{"formula": "SnB12H12", "sg": "C2/c", "xc": "r2SCAN", "electric field gradient (EFG) Vzz at tin nuclei [×10²¹ V/m²]": 4.96, "tin electric field gradient (EFG) asymmetry parameter": 0.13}
{"formula": "monoclinic TlAg3Br2Cl6", "sg": "C2/m, monoclinic", "xc": "r²SCAN+rVV10", "electric field gradient (EFG) Vzz at thallium nuclei [×10²¹ V/m²]": -28.6, "thallium electric field gradient (EFG) asymmetry parameter": 0.16, "electric field gradient (EFG) Vzz at bromine nuclei [×10²¹ V/m²]": -36.6, "bromine electric field gradient (EFG) asymmetry parameter": 0.51, "magnitude of e²qQ/h at the Br site [MHz]": 273, "highest nuclear quadrupole resonance frequency of bromine [MHz]": 142}